DFT results

NbRuAl₂ (No. 123)
functional: MS0
unit cell volume (Z = 1): 59.73 Å³

Hf₈Ag₂CuNi (No. 139)
functional: DFT-HSE06
unit-cell volume: 470.7 Å³
number of atoms in the cell: 24
volume per atom: 19.61 Å³

CeOs₄P₁₂ (No. 204)
functional: r²SCAN+D4
conventional cell volume (34 atoms): 525.0 Å³
volume per atom: 15.44 Å³

Al₂NP (No. 160)
functional: rev-vdW-DF2
cell volume V (hexagonal axes): 183.3 Å³
number of formula units Z: 3

HfNi₄Li (No. 216)
functional: r²SCAN+rVV10
unit cell volume (Z = 4): 296.0 Å³

Rb₆TeSe₅ (No. 157)
functional: vdW-DF2
unit cell volume: 519.8 Å³
number of formula units Z: 1

α-GeTe (R3m)
functional: rev-vdW-DF2
cell volume (hexagonal axes): 165.5 Å³
number of atoms in the cell: 6

Cs₄RbKBi₂ (No. 189)
functional: MACE-MPA-0 (machine-learned potential)
volume of the conventional unit cell (24 atoms): 1360 Å³

Ga₁₂TeS₁₁ (No. 157)
functional: HSE06+D3
conventional cell volume: 518.6 Å³
number of atoms in the cell: 24

GaAl4P2As3 (R3m)
functional: DFT-HSE06
volume of the conventional unit cell (hexagonal axes): 658.0 Å³
number of atoms in the cell: 30

SnGe₄Si (No. 119)
functional: PET-OMAD-S (machine-learned potential)
conventional cell volume (12 atoms): 288.5 Å³
volume per atom: 24.04 Å³

NiTi₁₁O₂₄ (No. 71)
functional: r²SCANh
volume of the conventional unit cell (72 atoms): 731.5 Å³
volume per atom: 10.16 Å³